formula, symmetry, case, method, remark, result
La2Pd6Zn, No. 164, -, DFT-r2SCAN, "metallic, and in good metals electrons carry most of the heat", electron thermal conductivity k_e at 300 K (WF law) 57 W/m-K; Pugh's ratio B/G 3.42; speed of sound (longitudinal) 4.08 km/s; transverse elastic wave velocity v_t 1.87 km/s; average speed of sound 2.11 km/s; Θ_D 235 K; lower limit of lattice thermal conductivity 0.61 W/m-K
BaMgAl3, No. 119, -, DFT-r2SCAN, "metallic, and in good metals electrons carry most of the heat", electron thermal conductivity k_e at 300 K (WF law) 32 W/m-K; Pugh's ratio B/G 1.29; speed of sound (longitudinal) 5.51 km/s; transverse elastic wave velocity v_t 3.40 km/s; average speed of sound 3.75 km/s; Θ_D 381 K; lower limit of lattice thermal conductivity 0.80 W/m-K
YNi4In, No. 216, -, DFT-r2SCAN, "metallic, and in good metals electrons carry most of the heat", electron thermal conductivity k_e at 300 K (WF law) 29 W/m-K; Pugh's ratio B/G 2.53; speed of sound (longitudinal) 5.14 km/s; transverse elastic wave velocity v_t 2.61 km/s; average speed of sound 2.93 km/s; Θ_D 360 K; lower limit of lattice thermal conductivity 0.98 W/m-K
Y2PdAg, P4/mmm, -, DFT-r2SCAN, "metallic, and in good metals electrons carry most of the heat", electron thermal conductivity k_e at 300 K (WF law) 41 W/m-K; Pugh's ratio B/G 3.03; speed of sound (longitudinal) 4.07 km/s; transverse elastic wave velocity v_t 1.95 km/s; average speed of sound 2.19 km/s; Θ_D 230 K; lower limit of lattice thermal conductivity 0.55 W/m-K
YZnSn2, P4/nmm, -, DFT-r2SCAN, "metallic, and in good metals electrons carry most of the heat", "κ_e at 300 K (Wiedemann–Franz, PBEsol+SOC) 23 W/m-K; Pugh's ratio B/G 1.93; speed of sound (longitudinal) 4.02 km/s; transverse elastic wave velocity v_t 2.22 km/s; average speed of sound 2.48 km/s; Θ_D 258 K; lower limit of lattice thermal conductivity 0.58 W/m-K"
Cu3Au-type VIr3, -, at 300 K, DFT-r2SCAN, "metallic, and in good metals electrons carry most of the heat; the lattice part leaves out scattering by electrons, so may be too high", electron thermal conductivity k_e at 300 K (WF law) 67 W/m-K; κ_L 13 W/m-K; lattice thermal conductivity κ_pure of isotopically pure material 13 W/m-K; lattice thermal conductivity including grain-boundary scattering (100 nm grains) 10 W/m-K; thermal diffusivity due to phonons 4.5 mm²/s; volumetric heat capacity at constant volume 2.84 MJ/(m³ K); heat-capacity-weighted anharmonic phonon linewidth as a percentage of frequency 0.91
NaIn, No. 227, -, DFT-r2SCAN, "metallic, and in good metals electrons carry most of the heat", electron thermal conductivity k_e at 300 K (WF law) 26 W/m-K; Pugh's ratio B/G 1.62; speed of sound (longitudinal) 3.32 km/s; transverse elastic wave velocity v_t 1.93 km/s; average speed of sound 2.14 km/s; Θ_D 220 K; lower limit of lattice thermal conductivity 0.47 W/m-K
YRh2GeSi, No. 107, -, DFT-r2SCAN, "metallic, and in good metals electrons carry most of the heat", electron thermal conductivity k_e at 300 K (WF law) 32 W/m-K; Pugh's ratio B/G 1.83; speed of sound (longitudinal) 5.83 km/s; transverse elastic wave velocity v_t 3.28 km/s; average speed of sound 3.65 km/s; Θ_D 424 K; lower limit of lattice thermal conductivity 1.1 W/m-K
Y2RhPd, P4/mmm, -, DFT-r2SCAN, "metallic, and in good metals electrons carry most of the heat", electron thermal conductivity k_e at 300 K (WF law) 68 W/m-K; Pugh's ratio B/G 3.01; speed of sound (longitudinal) 4.44 km/s; transverse elastic wave velocity v_t 2.13 km/s; average speed of sound 2.40 km/s; Θ_D 260 K; lower limit of lattice thermal conductivity 0.64 W/m-K
HoNi4B, P6/mmm, -, DFT-r2SCAN, "metallic, and in good metals electrons carry most of the heat", electron thermal conductivity k_e at 300 K (WF law) 40 W/m-K; Pugh's ratio B/G 2.09; speed of sound (longitudinal) 5.56 km/s; transverse elastic wave velocity v_t 3.01 km/s; average speed of sound 3.35 km/s; Θ_D 436 K; lower limit of lattice thermal conductivity 1.2 W/m-K
NbMo3, No. 225, -, DFT-r2SCAN, "metallic, and in good metals electrons carry most of the heat", electron thermal conductivity k_e at 300 K (WF law) 130 W/m-K; Pugh's ratio B/G 2.34; speed of sound (longitudinal) 6.32 km/s; transverse elastic wave velocity v_t 3.30 km/s; average speed of sound 3.69 km/s; Θ_D 435 K; lower limit of lattice thermal conductivity 1.1 W/m-K
Hf4RhIn, No. 123, -, DFT-r2SCAN, "metallic, and in good metals electrons carry most of the heat", electron thermal conductivity k_e at 300 K (WF law) 22 W/m-K; Pugh's ratio B/G 2.34; speed of sound (longitudinal) 3.96 km/s; transverse elastic wave velocity v_t 2.07 km/s; average speed of sound 2.32 km/s; Θ_D 252 K; lower limit of lattice thermal conductivity 0.60 W/m-K